First-principles data

Co$_4$P$_4$SeS$_3$ [R3, no. 146] was studied in r2SCAN, where its unit-cell volume (hexagonal axes) equals 486.3 Å³ and its number of formula units Z equals 3.